First-principles data

HSE06 run on tetragonal HfTi4C2N3 in I4mm, Nb at the Hf position (NbHf), 1 out of 5 finished: electronic density of states near the Fermi level (within about 0.4 eV) = 0.247 states/eV per atom
vdW-DF2 run on monoclinic Ti5ZnAl2 in C2/m, Pb at the Al position (PbAl), 1 out of 8 finished: electronic density of states near the Fermi level (within about 0.4 eV) = 1.052 states/eV per atom
rVV10 run on trigonal NbW3Se5Te3 in P3m1 finished: electronic density of states near the Fermi level (within about 0.4 eV) = 0.283 states/eV per atom
GGA-PBEsol run on monoclinic HfCrNb2C4 in C2/m, ferromagnetic configuration finished: electronic density of states near the Fermi level (within about 0.4 eV) = 0.403 states/eV per atom, spin polarization near the Fermi level = 15.55 %, highest spin magnetic moment among all atomic sites = 1.824 μB
HSE06 run on cubic YAl in Pm-3m, Ta at the Y position (TaY), 1 out of 16 finished: electronic density of states near the Fermi level (within about 0.4 eV) = 0.430 states/eV per atom
r²SCAN run on tetragonal Mn5Ga2Pb in I-4m2 (remark: not the ground state) finished: electronic density of states near the Fermi level (within about 0.4 eV) = 0.701 states/eV per atom, highest spin magnetic moment among all atomic sites = 4.060 μB
r²SCAN+SOC run on trigonal Sc2C in P-3m1, Zr at the Sc position (ZrSc), 1 out of 18 finished: electronic density of states near the Fermi level (within about 0.4 eV) = 0.756 states/eV per atom
BEEF-vdW run on tetragonal ordered InP0.5As0.5 in P4/mmm, Sb at the As position (SbAs), 1 out of 8 finished: electronic density of states near the Fermi level (within about 0.4 eV) = 0.534 states/eV per atom
HISS run on tetragonal Y2Sc2CdIn11 in I4mm, middle impurity pair finished: electronic density of states near the Fermi level (within about 0.4 eV) = 0.354 states/eV per atom
LDA run on monoclinic SnPt11Al4 in Pm, far configuration finished: electronic density of states near the Fermi level (within about 0.4 eV) = 0.246 states/eV per atom
HISS run on NbCo5 in F-43m, Zr substituting for Nb, 1 in 4 (remark: doubtful: the cells may be in different spin or electronic states, so their differences needn't come from the stated change) finished: electronic density of states near the Fermi level (within about 0.4 eV) = 0.387 states/eV per atom, spin polarization near the Fermi level = -5.14 %, total spin moment ms of the cell = 28.84 μB, highest spin magnetic moment among all atomic sites = 2.006 μB
LDA run on AlB2-type ZrB2 finished: electronic density of states near the Fermi level (within about 0.4 eV) = 0.102 states/eV per atom
r²SCAN+D3(BJ) run on triclinic C6H12AgN2O8 in P-1, P = 8 GPa (remark: doubtful: the average over energy may be far from the value at the Fermi level itself, and can even change the other way) finished: electronic density of states near the Fermi level (within about 0.4 eV) = 0.096 states/eV per atom
GGA-PBEsol run on L12 TiPt3 in Pm-3m (remark: doubtful: the average over energy may be far from the value at the Fermi level itself, and can even change the other way) finished: electronic density of states near the Fermi level (within about 0.4 eV) = 0.765 states/eV per atom
GGA-PBEsol run on trigonal Ba3Nb2SnO9 in P-3m1, (10-10) in-plane biaxial strain of -1% finished: electronic density of states near the Fermi level (within about 0.4 eV) = 0.277 states/eV per atom, energy difference ΔE with respect to the unstrained lattice = 2.847 meV per atom, average in-plane stress (σxx + σyy)/2 (tensile > 0) = -3.140 GPa
r²SCAN+rVV10 run on monoclinic MgHf5Ir6 in C2/m finished: electronic density of states near the Fermi level (within about 0.4 eV) = 0.511 states/eV per atom